DFT results

| compound | symmetry | functional | volume of the unit cell [Å³] | number of atoms in the cell |
|---|---|---|---|---|
| orthorhombic In<sub>4</sub>Al<sub>3</sub>N<sub>7</sub> | Imm2, No. 44 | PET-OMAD-S (machine-learned potential) | 367.9 | 28 |
| Al₂SeSTe | Cc, #9 | DFT-HSE06 | 544.8 | 20 |